Computed values

Within r2SCAN+rVV10, Fm-3m Pt(110) on P4132 Mo3Al2C(110) is found to have an interfacial work of separation of 5.93 J m⁻², a minimum atom–atom distance between film and substrate of 2.37 angstrom and a ΔΦ (Pt relative to Mo₃Al₂C) of 1.24 eV. germanium(110) with a boron phosphide (110) overlayer was studied in r2SCAN+rVV10, where its interfacial work of separation equals 2.12 J m⁻², its minimum atom–atom distance between film and substrate equals 2.05 angstrom and its dipole-induced potential shift at the interface equals 0.682 eV. Within r2SCAN+rVV10, aluminum nitride (10-10) with a magnesium fluoride (110) overlayer is found to have an interfacial work of separation of 1.59 J m⁻², a minimum atom–atom distance between film and substrate of 1.79 angstrom and a dipole-induced potential shift at the interface of 0.25 eV. Within r2SCAN+rVV10, nickel monoaluminide (110) on top of Al-ended Ti₂AlC(0001) is found to have an interfacial work of separation of 2.85 J m⁻², a work of adhesion (lesser of the work of separation and twice the metal surface energy) of 2.85 J m⁻², an equilibrium contact angle of 64.8 ° and a film–substrate separation of 2.08 angstrom. Within r2SCAN+rVV10, gold(110) with a Ta₂Se₃(10-1) overlayer, coincidence cell 2 is found to have an interfacial work of separation of 0.978 J m⁻², a minimum atom–atom distance between film and substrate of 2.59 angstrom and a ΔΦ (Ta₂Se₃ relative to Au) of -0.424 eV. Within r2SCAN+rVV10, lead sesquioxide (100) with a tin dioxide (100) overlayer is found to have an interfacial work of separation of 0.941 J m⁻², a minimum atom–atom distance between film and substrate of 2.07 angstrom and a dipole-induced potential shift at the interface of 1.84 eV. Within r2SCAN+rVV10, SrTiN₂(001) with a barium peroxide (001) overlayer is found to have an interfacial work of separation of 1.27 J m⁻², a minimum atom–atom distance between film and substrate of 2.34 angstrom and a dipole-induced potential shift at the interface of 0.595 eV. Within r2SCAN+rVV10, potassium auride oxide (110) with an YNi₂(110) overlayer (remark: this method failed a lab check: work of separation) is found to have an interfacial work of separation of 1.99 J m⁻². Within r2SCAN+rVV10, CuZn(110) on top of C-ended molybdenum monocarbide (0001) is found to have an interfacial work of separation of 4.05 J m⁻², a work of adhesion (lesser of the work of separation and twice the metal surface energy) of 3.23 J m⁻², an equilibrium contact angle of 0 ° and a film–substrate separation of 1.49 angstrom. calcium fluoride (110) with a neodymium gallate (100) overlayer was studied in r2SCAN+rVV10, where its interfacial work of separation equals 1.23 J m⁻², its minimum atom–atom distance between film and substrate equals 2.28 angstrom and its dipole-induced potential shift at the interface equals 1.33 eV. Ba₂ZrS₄(001) with a sodium arsenide (10-11) overlayer was studied in r2SCAN+rVV10, where its interfacial work of separation equals 0.650 J m⁻², its minimum atom–atom distance between film and substrate equals 2.73 angstrom and its dipole-induced potential shift at the interface equals -0.511 eV. Within r2SCAN+rVV10, calcium pyrovanadate (100) with a mercuric iodide (001) overlayer is found to have an interfacial work of separation of 0.217 J m⁻², a minimum atom–atom distance between film and substrate of 3.06 angstrom and a dipole-induced potential shift at the interface of -0.100 eV. Within r2SCAN+rVV10, potassium phosphide (0001) with a potassium iodide (110) overlayer is found to have an interfacial work of separation of 0.324 J m⁻², a minimum atom–atom distance between film and substrate of 3.15 angstrom and a dipole-induced potential shift at the interface of 0.0995 eV. P63/mmc V2AlC(0001) on P63mc PbI2(0001) [4H polytype] was studied in r2SCAN+rVV10 (remark: this method failed a lab check: work of separation), where its interfacial work of separation equals 1.57 J m⁻². Within r2SCAN+rVV10, P63mc MgTe(11-20) on P21/m ZrS3(001) is found to have an interfacial work of separation of 0.19 J m⁻², a minimum atom–atom distance between film and substrate of 3.61 angstrom and a dipole-induced potential shift at the interface of 0.16 eV. copper gallium telluride (110) with a BaNb₄O₆(001) overlayer was studied in r2SCAN+rVV10 (remark: this method failed a lab check: work of separation), where its interfacial work of separation equals 0.737 J m⁻².